Calculated properties

formula  symmetry  method  volume of the conventional unit cell (Z = 1) [Å³]  volume per atom [Å³]
Ga4NAs3  Pmm2  PET-OMat-S (machine-learned potential)  161.7  20.21